Calculated properties

crystal & space group & functional & result \\
\hline
LiMnV(PO4)2F2 & P1, #1 & r²SCAN+U & nearest-neighbour bond length d(P–O) 1.52 Å; nearest-neighbour bond length d(V–O) 1.80 Å; nearest-neighbour bond length d(V–F) 1.84 Å; nearest-neighbour bond length d(Li–F) 1.86 Å; nearest-neighbour bond length d(Mn–O) 1.90 Å \\
Eu5Sn2As6 & Pbam, #55 & r²SCAN+rVV10 & nearest-neighbour bond length d(Sn–As) 2.63 Å; nearest-neighbour bond length d(Eu–As) 3.02 Å \\
Pb(AsF6)F & P-1 & r²SCAN+rVV10 & nearest-neighbour bond length d(As–F) 1.73 Å; nearest-neighbour bond length d(Pb–F) 2.29 Å \\
Sc2O2Se & P63/mmc, #194 & r2SCAN & nearest-neighbour bond length d(Sc–O) 2.13 Å; nearest-neighbour bond length d(Sc–Se) 2.81 Å \\